DFT results

P-3m1 SrZn₂As₂ (0001) on top of P-3m1 HfS₂ (0001) by r²SCAN+rVV10 with HSE06 band edges → VBO (film − the substrate) 1.57 eV, CBO (film − the substrate) 0.82 eV